formula	space group	system	functional	remark	result	experiment
CdZnPbHgS4	Cm	-	DFT-r2SCAN	-	m_h* (harmonic average over directions) 1.179 m_0	-
Ga2SrSb2O7	R32	CB electrons	r²SCAN with spin–orbit coupling	-	900 K Seebeck coefficient when doped to 1e+18 carriers per cubic centimeter -705 uV/K; 900 K Seebeck coefficient when doped to 1e+19 carriers per cubic centimeter -506 uV/K; 900 K Seebeck coefficient when doped to 1e+20 carriers per cubic centimeter -308 uV/K; 900 K Seebeck coefficient when doped to 1e+21 carriers per cubic centimeter -112 uV/K	-
PdAuSn2	P-3m1	-	DFT-r2SCAN	-	elastic tensor component C11 129 GPa; elastic tensor component C12 97.7 GPa; elastic tensor component C13 77.5 GPa; elastic tensor component C33 163 GPa; elastic tensor component C44 47.8 GPa; elastic tensor component C14 3.3 GPa	-
Pd3ZnRb2F12	C2/m	-	DFT-r2SCAN	-	maximum sphere-projected spin moment 0.96 μ_B	-
Zr5YN4	C2/m	-	DFT-PBEsol	-	magnetic moment 0.00 μB/atom	-
Co3Ti4Nb2	P-3m1	-	MS-PBEl	-	average DOS within approximately ±0.2 eV of the Fermi level 1.017 states/eV per atom; electron spin polarization in an energy window around E_F -12.48 %; largest on-site spin moment 1.264 μ_B	-
ZrCaF6	R-3	-	DFT-HSE06	-	calculated E_g^dir 9.255 eV	-
HfZr2N4	I-42d	neutral N vacancy	DFT-r2SCAN	-	total magnetic moment change ΔM upon vacancy formation 0.00 μ_B	-
RhMgGe4	I4/mcm	-	DFT-r2SCAN	-	cell volume per atom 17.6 Å³ per atom	-
Mo3TiS5Se3	Cm	N-on-Se substitution (N_Se) (site 2 of 3), 1 out of 6	DFT-r2SCAN	doubtful: it includes the strain energy of another functional's geometry	ΔE_sub 1.41 eV	-
Cd5Te4Se(10-10)	P3m1	-	r²SCAN+rVV10	-	semilocal electron affinity χ = E_vac − E_C 4.65 eV; surface IE (semilocal DFT) 5.48 eV	-
WLuBa2O6	Fm-3m	-	DFT-PBEsol	-	cell volume per atom 14.2 Å³ per atom	-
Ga3AlSb4	P-43m	-	DFT-HSE06	-	calculated min. direct gap 1.09 eV; bandgap calculated with spin–orbit coupling (SOC) 0.82 eV	-
SbTeBr	P3m1	-	r²SCAN+rVV10 shifted to the HSE06 gap	-	calculated onset–gap separation (E_onset − E_gap) 0.31 eV; direct absorption onset at α = 10 μm⁻¹ 1.99 eV; α at 589 nm (direct transitions only) 13 per μm; maximum theoretical PV efficiency for a 0.5-micrometer-thick absorber (direct absorption only) 25.8 %	-
Sn2Cu4Zr3	P-62m	-	DFT-r2SCAN	-	DOS at E_F with SOC 0.44 per eV per atom	-
InTlK2I4	P2/m	-	r²SCAN+rVV10	-	electron effective mass m* 0.44 m_0	-
BaHfAs2O8	C2/m	-	HSE06+BSE	-	binding energy E_bind of the lowest momentum-direct exciton 1.215 eV; lowest bright exciton energy 4.996 eV; refractive index at 589 nm including excitonic effects 1.837	-
WTaS3Te	Cm	freestanding sheet, 1-layer	r²SCAN+D3(BJ)	-	cleavage energy 0.47 J/m²	-
MoW4Nb	C2/m	ε_[010] = +3%, uniaxial	DFT-PBEsol	-	lowest Γ-point phonon frequency excluding acoustic modes (imaginary reported as negative) 152.9 1/cm	-
Cu2Ca3Sb3	Cmcm	-	DFT-r2SCAN	-	mean interband ε″ (800–2500 nm) 9.3	-
SrRuP	P4/nmm	-2.4% biaxial strain in the (001) plane	DFT-r2SCAN	-	calculated bandgap 0.00 eV	-
Ta2Sc2Sr3BaO12	Pn-3	-	DFT-r2SCAN	-	E_form -3.50 eV per atom	-
MnSe2	R-3m	constrained to the MnS2 lattice	DFT-HSE06	-	largest on-site spin moment 3.507 μ_B	unstrained MnSe2 (cubic, Pa-3): ordered moment = 5 μB (for Mn, 4.2 K)
Y3Ba2S6	C2/m	-	r²SCAN+rVV10	-	interband contribution to ε_2 at 0.5 eV 1.3; interband contribution to ε_2 at 0.75 eV 0.34; interband contribution to ε_2 at 1 eV 0.12; interband contribution to ε_2 at 1.25 eV 0.05; interband contribution to ε_2 at 1.5 eV 0.21; interband contribution to ε_2 at 2 eV 0.36	-
ZnS	P63mc	(10-10) surface, ending in Zn7S7 over Zn7S7, from the bulk band edges	DFT-r2SCAN	-	surface ionization potential (IP) 6.58 eV	ZnS (phase not stated): surface ionisation energy = 7.5 eV
Ga2V3Nb	C2/m	-	DFT-r2SCAN	-	D(E_F) 0.55 per eV per atom	-
ZnPd4O8	R-3m	-	DFT-PBEsol	-	cell volume per atom 12.4 Å³ per atom	-
Hf3ZrSb2As2	P-3m1	+3% biaxial strain in the (10-10) plane, other dimensions held	DFT-PBEsol	-	strain energy E_s 30.97 meV atom⁻¹; average in-plane stress (σ_xx + σ_yy)/2 (tensile > 0) 7.372 GPa	-
ZrHfO4	Pc	Mg–La defect pair (Mg_Hf–La_Hf), modeled as an ordered alloy	DFT-HSE06	-	binding energy E_b (La_Hf[−] + Mg_Hf[2−] → (La_Hf-Mg_Hf)[3−], > 0 is attractive) -0.16 eV	-
ScAgSe2	P2_12_12_1	-	DFT-r2SCAN	-	principal EFG component V_zz at the Ag site 6.95 ×10²¹ V/m²; asymmetry parameter η of the Ag EFG tensor 0.27; principal EFG component V_zz at the Sc site 0.95 ×10²¹ V/m²; asymmetry parameter η of the Sc EFG tensor 0.29; size of the Sc NMR quadrupolar coupling C_Q 5.04 MHz; highest-frequency Sc NQR line 1.07 MHz	-
TiY2K3S6	C2/m	-	DFT-r2SCAN	-	b-axis hole effective mass 4.0 m_0	-
Pd6LaSb4	P-6m2	-	DFT-r2SCAN	-	principal EFG component V_zz at the La site -5.54 ×10²¹ V/m²; asymmetry parameter η of the La EFG tensor 0.00; size of the La NMR quadrupolar coupling C_Q 27.6 MHz; highest-frequency La NQR line 5.91 MHz	-